Computed values

Formula  Space group  Functional  Result
CsNaThBr₆  No. 163  r²SCAN+rVV10  Vzz at the Cs nucleus -1.02 ×10²¹ V/m²; Cs-site field-gradient asymmetry parameter 0.00; unsigned quadrupole coupling constant (QCC) of Cs 0.084 MHz; highest ν_NQR(Cs) 0.018 MHz; Vzz at the Na nucleus -0.017 ×10²¹ V/m²; Na-site field-gradient asymmetry parameter 0.00
cuprous aluminum tetrachloride  No. 82  PET-MAD-S 1.6 (machine-learned potential)  enthalpy of formation -1.40 eV per atom
Ra2BiAt  R-3m  r²SCAN with spin–orbit coupling  energy separation of the spin-split valence bands 0.00 meV; valence-band spin-splitting coefficient α 0.00 eV Å; spin splitting of the conduction band 0.00 meV; conduction-band spin-splitting constant α 0.00 eV Å
LaRhN₃  No. 65  DFT (r2SCAN)  DOS(EF) 0.19 per eV per atom